{"compound": "VNbO5", "space_group": "P4/nmm", "system": "+1.5% uniaxial strain along [100]", "method": "rev-vdW-DF2", "computed smallest direct gap [eV]": 1.265}